Formula; Symmetry; Theory; Result; expt.
ScAg₂; I4/mmm; PET-OMAD-S (machine-learned potential); "G_Hill 38.66 GPa; Young's modulus (Voigt–Reuss–Hill average) 102.5 GPa; C11 118.1 GPa; C12 101.2 GPa; C13 67.48 GPa; C33 176.2 GPa"; -
Lu; P63/mmc; DFT-r2SCAN; "electronic DOS in a window of about ±0.2 eV centered on the Fermi energy 1.649 states/eV per atom; mean Fermi velocity ⟨vF⟩ 3.022 10⁵ m/s; directionally averaged bare plasma frequency 4.110 eV; bare in-plane plasma frequency ωp,ab 3.435 eV; ħω_p,c 5.204 eV; product of resistivity and electron mean free path, averaged over directions 10.12 10⁻¹⁶ Ω m²"; -
TiWPtCu; P4mm; DFT-r2SCAN; "volumetric mass density 13.77 g/cc; nearest-neighbor distance averaged over all atoms 2.644 Å; a 3.212 Å; c-axis lattice parameter 5.732 Å; mean Pt-site bond distance (CN = 14) 2.855 Å"; -
RbZn₃Sb₃; Fmmm; r2SCAN+rVV10; net magnetic moment μ 0.0 μ_B/atom; -
TlBa₄Cu₃O₈; P4/mnc; DFT-r2SCAN; "volumetric mass density 6.68 g/cc; energy above the convex hull of competing phases 52 meV atom⁻¹; cohesive energy of the solid 4.59 eV per atom"; -
wurtzite ZnO; -; DFT-PBEsol; "frequency of the lowest Γ-point optical mode (negative values denote imaginary frequencies) 94.79 cm^-1; lattice thermal conductivity at 300 K, averaged over x, y and z 46.47 W/mK; basal-plane (⊥ c) lattice thermal conductivity at T = 300 K 44.13 W/mK; phonon thermal conductivity along the c-axis at 300 K 51.15 W/mK; Tr(κL)/3 at 300 K with zero isotopic mass variance 51.67 W/mK"; thermal conductivity = 60 W/(m K) (ceramic, 298 K, 0.5% porosity), thermal conductivity = 60 W/(m K) (wurtzite, in the basal plane), thermal conductivity = 54 W/(m K) (single crystal, along c, 300 K)
K₃TmV₂O₈; P3̄m1; DFT-r2SCAN; mean screening shift of the O 1s core level 1.58 eV; -
Mn₂PbAs₂; I4/mmm; DFT-r2SCAN; "volumetric mass density 7.18 g/cc; cohesive energy of the solid 3.27 eV per atom; electronic DOS g(EF) 0.204 per eV per atom"; -